Calculated properties

Task: estimate the DFT-r2SCAN result for AlZn6CuSr2 (#166).
Answer: main component V_zz of the EFG tensor at Al 0.31 ×10²¹ V/m², η_Q(Al) 0.00, size of the Al NMR quadrupolar coupling C_Q 1.09 MHz and highest nuclear quadrupole resonance frequency of aluminum 0.328 MHz

Task: estimate the DFT-r2SCAN result for RuAlBaO6 (#149).
Answer: main component V_zz of the EFG tensor at Ba -1.71 ×10²¹ V/m², η_Q(Ba) 0.06, size of the Ba NMR quadrupolar coupling C_Q 9.79 MHz, highest nuclear quadrupole resonance frequency of barium 4.90 MHz, main component V_zz of the EFG tensor at Al -0.38 ×10²¹ V/m² and η_Q(Al) 0.10

Q: What does DFT-r2SCAN give for Rb3Tl3PtO8 (R-3m)?
A: The main component V_zz of the EFG tensor at Rb is -12.6 ×10²¹ V/m², the η_Q(Rb) is 0.02, the size of the Rb NMR quadrupolar coupling C_Q is 40.7 MHz, the highest nuclear quadrupole resonance frequency of rubidium is 20.4 MHz, the main component V_zz of the EFG tensor at Tl is 25.7 ×10²¹ V/m² and the η_Q(Tl) is 0.07.

Task: estimate the r2SCAN+rVV10 result for RuCs3Br7 (#127).
Answer: main component V_zz of the EFG tensor at Ru 21.6 ×10²¹ V/m², η_Q(Ru) 0.07, size of the Ru NMR quadrupolar coupling C_Q 240 MHz and highest nuclear quadrupole resonance frequency of ruthenium 71.9 MHz

Q: What does DFT-r2SCAN give for In2Pd8P (#71)?
A: The main component V_zz of the EFG tensor at In is -6.03 ×10²¹ V/m², the η_Q(In) is 0.05, the size of the In NMR quadrupolar coupling C_Q is 113 MHz, the highest nuclear quadrupole resonance frequency of indium is 18.8 MHz, the main component V_zz of the EFG tensor at P is 6.11 ×10²¹ V/m² and the η_Q(P) is 0.46.

Task: estimate the DFT-r2SCAN result for PtSrAs (#109).
Answer: main component V_zz of the EFG tensor at Sr 0.47 ×10²¹ V/m², η_Q(Sr) 0.01, size of the Sr NMR quadrupolar coupling C_Q 3.45 MHz, highest nuclear quadrupole resonance frequency of strontium 0.575 MHz, main component V_zz of the EFG tensor at As -7.28 ×10²¹ V/m² and η_Q(As) 0.30

Task: estimate the DFT-r2SCAN result for beta-BiBO.
Answer: main component V_zz of the EFG tensor at Bi -35.2 ×10²¹ V/m², η_Q(Bi) 0.29, size of the Bi NMR quadrupolar coupling C_Q 359 MHz and highest nuclear quadrupole resonance frequency of bismuth 59.5 MHz

Q: What does DFT-r2SCAN give for Co2MnW (#123)?
A: The main component V_zz of the EFG tensor at W is -10.0 ×10²¹ V/m², the η_Q(W) is 0.00, the main component V_zz of the EFG tensor at Mn is 0.46 ×10²¹ V/m², the η_Q(Mn) is 0.00, the size of the Mn NMR quadrupolar coupling C_Q is 3.64 MHz and the highest nuclear quadrupole resonance frequency of manganese is 1.09 MHz.

Task: estimate the DFT-r2SCAN result for CaSbF5 (#14).
Answer: main component V_zz of the EFG tensor at Ca 2.85 ×10²¹ V/m², η_Q(Ca) 0.42, size of the Ca NMR quadrupolar coupling C_Q 2.81 MHz, highest nuclear quadrupole resonance frequency of calcium 0.590 MHz, main component V_zz of the EFG tensor at Sb -29.3 ×10²¹ V/m² and η_Q(Sb) 0.19

Q: What does DFT-r2SCAN give for PtEuSr2O6 (#14)?
A: The main component V_zz of the EFG tensor at Sr is -4.32 ×10²¹ V/m², the η_Q(Sr) is 0.29, the size of the Sr NMR quadrupolar coupling C_Q is 31.9 MHz and the highest nuclear quadrupole resonance frequency of strontium is 5.27 MHz.

Task: estimate the DFT-r2SCAN result for PdRuLa2 (#123).
Answer: main component V_zz of the EFG tensor at La -4.17 ×10²¹ V/m², η_Q(La) 0.00, size of the La NMR quadrupolar coupling C_Q 20.8 MHz, highest nuclear quadrupole resonance frequency of lanthanum 4.45 MHz, main component V_zz of the EFG tensor at Ru 4.01 ×10²¹ V/m² and η_Q(Ru) 0.00

Q: What does DFT-r2SCAN give for zinc tellurite (#14)?
A: The main component V_zz of the EFG tensor at Zn is 6.35 ×10²¹ V/m², the η_Q(Zn) is 0.57, the size of the Zn NMR quadrupolar coupling C_Q is 18.7 MHz, the highest nuclear quadrupole resonance frequency of zinc is 5.32 MHz, the main component V_zz of the EFG tensor at Te is -46.6 ×10²¹ V/m² and the η_Q(Te) is 0.31.

Q: What does DFT-r2SCAN give for In2AgCa (#63)?
A: The main component V_zz of the EFG tensor at Ca is 1.25 ×10²¹ V/m², the η_Q(Ca) is 0.48, the size of the Ca NMR quadrupolar coupling C_Q is 1.23 MHz, the highest nuclear quadrupole resonance frequency of calcium is 0.258 MHz, the main component V_zz of the EFG tensor at Ag is -2.88 ×10²¹ V/m² and the η_Q(Ag) is 0.43.

Q: What does r2SCAN+U give for PuLiRbBr5 (#15)?
A: The main component V_zz of the EFG tensor at Rb is 4.20 ×10²¹ V/m², the η_Q(Rb) is 0.22, the size of the Rb NMR quadrupolar coupling C_Q is 13.6 MHz, the highest nuclear quadrupole resonance frequency of rubidium is 6.83 MHz, the main component V_zz of the EFG tensor at Li is 0.024 ×10²¹ V/m² and the η_Q(Li) is 0.95.

Q: What does DFT-r2SCAN give for chalcopyrite SnBeP2?
A: The main component V_zz of the EFG tensor at Be is -0.059 ×10²¹ V/m², the η_Q(Be) is 0.00, the size of the Be NMR quadrupolar coupling C_Q is 0.076 MHz, the highest nuclear quadrupole resonance frequency of beryllium is 0.038 MHz, the main component V_zz of the EFG tensor at Sn is 1.45 ×10²¹ V/m² and the η_Q(Sn) is 0.00.

Q: What does DFT-r2SCAN give for Y12MgCu6 (Im-3)?
A: The main component V_zz of the EFG tensor at Y is -2.86 ×10²¹ V/m², the η_Q(Y) is 0.66, the main component V_zz of the EFG tensor at Mg is 0.00 ×10²¹ V/m², the main component V_zz of the EFG tensor at Cu is 7.02 ×10²¹ V/m², the η_Q(Cu) is 0.91 and the size of the Cu NMR quadrupolar coupling C_Q is 37.3 MHz.